{"compound": "YNi2As2", "space_group": "#139", "method": "DFT (r2SCAN)", "electrons per atom (filled shells, Y 4d)": 2.2, "band centre from the Fermi level (filled shells, Y 4d) [eV]": -3.28, "electrons per atom (filled shells, Ni 3d)": 8.9, "band centre from the Fermi level (filled shells, Ni 3d) [eV]": -2.25, "electrons per atom (filled shells, As 4s)": 1.6, "band centre from the Fermi level (filled shells, As 4s) [eV]": -12.58}
{"compound": "Ag3UCl8", "space_group": "#21", "method": "r2SCAN+U", "electrons per atom (filled shells, Ag 4d)": 9.9, "band centre from the valence band top (filled shells, Ag 4d) [eV]": -1.96, "electrons per atom (filled shells, U 6d)": 2.4, "electrons per atom (filled shells, U 5f)": 2.6, "band centre from the valence band top (filled shells, U 5f) [eV]": -1.72, "electrons per atom (filled shells, Cl 3p)": 5.3}
{"compound": "MoNiGe", "space_group": "Pnma", "method": "DFT (r2SCAN)", "electrons per atom (filled shells, Ge 4p)": 3.0, "band centre from the Fermi level (filled shells, Ge 4p) [eV]": -4.50}
{"compound": "Cu3Al", "space_group": "P4/mmm", "method": "DFT (r2SCAN)", "electrons per atom (filled shells, Cu 3d)": 9.8, "band centre from the Fermi level (filled shells, Cu 3d) [eV]": -3.45, "electrons per atom (filled shells, Al 3p)": 2.7, "band centre from the Fermi level (filled shells, Al 3p) [eV]": -4.41}